Formula	Symmetry	Functional	Result
HfZrTiPd4As4	Pm, monoclinic	r²SCAN	n(Hf 5d) per atom summed over filled states 3.1; occupied Hf 5d band centre relative to E_F -3.17 eV; n(Zr 4d) per atom summed over filled states 3.0; occupied Zr 4d band centre relative to E_F -3.02 eV; n(Ti 3d) per atom summed over filled states 2.9; occupied Ti 3d band centre relative to E_F -2.19 eV
C5H3NO5	C2/c, monoclinic	r2SCAN+rVV10	n(C 2p) per atom summed over filled states 2.4; normalized first moment of the occupied C 2p projected density of states about the VBM -4.86 eV; n(H 1s) per atom summed over filled states 0.6; normalized first moment of the occupied H 1s projected density of states about the VBM -6.55 eV; n(O 2p) per atom summed over filled states 4.4; normalized first moment of the occupied O 2p projected density of states about the VBM -3.90 eV
Sr3Pd3Zn2	Cmcm, orthorhombic	r²SCAN	n(Pd 4d) per atom summed over filled states 9.7; occupied Pd 4d band centre relative to E_F -2.79 eV; n(Zn 3d) per atom summed over filled states 10; occupied Zn 3d band centre relative to E_F -7.28 eV
Y2Ni2GaAl	Pm, monoclinic	r²SCAN	n(Ga 4p) per atom summed over filled states 2.4; occupied Ga 4p band centre relative to E_F -2.58 eV; n(Al 3p) per atom summed over filled states 2.3; occupied Al 3p band centre relative to E_F -2.65 eV
HfCo4In	F-43m, cubic	r²SCAN	n(Hf 5d) per atom summed over filled states 3.3; occupied Hf 5d band centre relative to E_F -2.84 eV; n(Co 3d) per atom summed over filled states 7.7; occupied Co 3d band centre relative to E_F -2.73 eV; n(In 5s) per atom summed over filled states 1.2; occupied In 5s band centre relative to E_F -7.09 eV
SrZrO3	P4/mbm	r²SCAN	n(Zr 4d) per atom summed over filled states 1.8; normalized first moment of the occupied Zr 4d projected density of states about the VBM -2.79 eV; n(O 2p) per atom summed over filled states 5.1; normalized first moment of the occupied O 2p projected density of states about the VBM -1.71 eV
Zr5Ga	P4/mmm	r²SCAN	n(Zr 4d) per atom summed over filled states 3.1; occupied Zr 4d band centre relative to E_F -1.47 eV; n(Ga 4s) per atom summed over filled states 1.2; occupied Ga 4s band centre relative to E_F -6.77 eV; n(Ga 4p) per atom summed over filled states 2.3; occupied Ga 4p band centre relative to E_F -2.65 eV
Cu2Mg11O13	C2/m, monoclinic	r²SCAN	n(Cu 3d) per atom summed over filled states 9.3; normalized first moment of the occupied Cu 3d projected density of states about the VBM -2.28 eV; n(O 2p) per atom summed over filled states 5.5; normalized first moment of the occupied O 2p projected density of states about the VBM -3.31 eV
Li2RhF6	P42/mnm, tetragonal	r²SCAN	n(Rh 4d) per atom summed over filled states 6.6; normalized first moment of the occupied Rh 4d projected density of states about the VBM -3.39 eV; n(F 2p) per atom summed over filled states 5.6; normalized first moment of the occupied F 2p projected density of states about the VBM -3.81 eV
Sr2AuSi2	C2/m, monoclinic	r²SCAN	n(Au 5d) per atom summed over filled states 9.7; occupied Au 5d band centre relative to E_F -5.01 eV; n(Si 3p) per atom summed over filled states 3.6; occupied Si 3p band centre relative to E_F -2.22 eV
BaNpO4(OH)·H2O	P-1, triclinic	r²SCAN	n(O 2p) per atom summed over filled states 4.7; normalized first moment of the occupied O 2p projected density of states about the VBM -2.29 eV; n(H 1s) per atom summed over filled states 0.3; normalized first moment of the occupied H 1s projected density of states about the VBM -6.40 eV
La4Mg3Ni	P4/mmm, tetragonal	r²SCAN	n(La 5d) per atom summed over filled states 2.6; occupied La 5d band centre relative to E_F -1.35 eV; n(La 4f) per atom summed over filled states 0.1; occupied La 4f band centre relative to E_F -0.91 eV; n(Ni 3d) per atom summed over filled states 8.8; occupied Ni 3d band centre relative to E_F -1.63 eV